Within r2SCAN meta-GGA, the (100) surface plane of La2RhAu (space group P21/m, #11) is found to have an adsorption energy of H by r2SCAN of -0.93 eV, an adsorption energy of CO by r2SCAN of -2.095 eV and an adsorption energy of H less that of CO by r2SCAN of 1.16 eV. The (01-14) surface of La5Pt2Bi3Sb2 (space group P-3m1) was studied in r2SCAN meta-GGA, where its adsorption energy of H by r2SCAN equals -0.84 eV. The (100) surface plane of GaMoO2 (space group P2/c, #13) was studied in r2SCAN meta-GGA, where its adsorption energy of H by r2SCAN equals -0.21 eV, its adsorption energy of OH by r2SCAN equals -0.807 eV and its adsorption energy of H less that of OH by r2SCAN equals 0.60 eV.